When Y2C3Sb (space group Pc) is calculated with r2SCAN+rVV10, the unit cell volume (48 atoms) is 865.9 Å³ and the volume per atom is 18.04 Å³.
When eta-AuSn$_{4}$ (space group Ccce) is calculated with PET-OMATPES (a learned potential that was trained on r2SCAN), at its own relaxed structure and not DFT's, the unit cell volume (20 atoms) is 512.2 Å³.
When BaLuO$_{6}$I (space group P312) is calculated with SevenNet-0 (machine-learned potential), the unit-cell volume is 152.3 Å³ and the number of atoms in the cell is 9.
When Mg7Zn2Al2 (space group C2/m) is calculated with PBEsol, the volume of the conventional unit cell (Z = 2) is 430.7 Å³ and the volume per atom is 19.58 Å³.
We ran r²SCAN on intermetallic Sc$_{3}$RhPd$_{2}$Al$_{3}$ (space group P$\bar{6}$2m) and found that its unit cell volume (Z = 1) is 156.6 Å³.
We ran r²SCAN on Zr4NiBi2 (space group I4/mcm) and found that its volume of the conventional unit cell is 646.8 Å³ and its number of atoms in the cell is 28.
We ran r²SCAN on hafnium tantalum carbide (Hf$_{2}$Ta$_{6}$C$_{7}$) (space group P4$_{3}$32) and found that its unit cell volume (60 atoms) is 730.2 Å³ and its volume per atom is 12.17 Å³.
When monoclinic TaBaF7 (space group P21/m, monoclinic) is calculated with r²SCAN, the unit-cell volume (18 atoms) is 261.9 Å³.
When intermetallic UIrSn (space group P$\bar{6}$2m) is calculated with r²SCAN, the unit cell volume is 193.1 Å³ and the number of atoms in the cell is 9.
When PbCrSn (space group C222) is calculated with PBE, the unit-cell volume (Z = 12) is 827.6 Å³ and the volume per atom is 22.99 Å³.
When neptunium antimonide (NpSb) (space group P4/mmm) is calculated with mBEEF, the unit-cell volume (Z = 1) is 48.65 Å³.
When barium disilicide (BaSi$_{2}$) (space group P4$_{3}$32) is calculated with PET-OMat-S (machine-learned potential), the cell volume is 310.5 Å³ and the number of formula units Z is 4.
We ran HSE06 on tetragonal Ru6WNbSi4 (space group I4/mmm, tetragonal) and found that its unit cell volume (24 atoms) is 313.8 Å³.
We ran r²SCAN on intermetallic RuIr (space group P$\bar{3}$m1) and found that its unit cell volume is 55.75 Å³, its number of atoms in the cell is 4 and its volume per atom is 13.94 Å³.
We ran PET-OMAD-S (machine-learned potential) on rhombohedral Al5GaInN7 (space group R3m, rhombohedral) and found that its cell volume (hexagonal axes, Z = 3) is 474.1 Å³.
When Co (space group Fm-3m) is calculated with LDA, the cell volume is 40.30 Å³, the number of atoms in the cell is 4 and the volume per atom is 10.07 Å³.
We ran r²SCAN on intermetallic CuMo$_{8}$ (space group I4/mmm) and found that its unit-cell volume is 275.2 Å³ and its number of formula units Z is 2.
We ran r²SCAN on intermetallic La$_{2}$MgCoSn (space group P4/mmm) and found that its unit cell volume is 133.4 Å³ and its number of formula units Z is 1.
When HfNiGe (space group Pnma) is calculated with r²SCAN, the volume of the unit cell is 181.6 Å³, the number of atoms in the cell is 12 and the volume per atom is 15.13 Å³.
We ran r2SCAN+U on tetragonal MnAgF3 (space group I4/mcm, tetragonal) and found that its conventional cell volume is 269.0 Å³ and its number of formula units Z is 4.
When cadmium diarsenide (CdAs$_{2}$) (space group I4$_{1}$22) is calculated with PET-OMat-S (machine-learned potential), the unit-cell volume (12 atoms) is 319.6 Å³.
When Ba2CaIrO6 (space group Fm-3m) is calculated with r²SCAN, the cell volume is 586.0 Å³ and the number of formula units Z is 4.
When CuGaSeS (space group I212121) is calculated with HSE06, the cell volume V (Z = 4) is 327.9 Å³.
When DyErO$_{2}$Te (space group P2$_{1}$/m) is calculated with r²SCAN, the unit cell volume is 199.1 Å³ and the number of formula units Z is 2.